1. NiPt<sub>7</sub>Al<sub>4</sub> [Pm, no. 6]: DFT (r2SCAN) mean interatomic distance between nickel and its 12 nearest neighbouring atoms 2.722 Å, mean interatomic distance between platinum and its 12 nearest neighbouring atoms 2.762 Å